r2SCAN run on BaBi(BF4)F6 (space group Pnma) finished: cell volume V = 862.2 Å³, number of formula units Z = 4
r2SCAN run on chalcopyrite ZnSiAs2 (space group I-42d) finished: volume of the unit cell = 343.4 Å³, number of formula units Z = 4
r2SCAN+rVV10 run on NH3BH3 (space group Cmc2_1) finished: unit cell volume = 237.4 Å³, number of formula units Z = 4
r2SCAN run on CePtN (space group P4/nmm) finished: unit cell volume = 109.4 Å³, number of atoms in the cell = 6, volume per atom = 18.24 Å³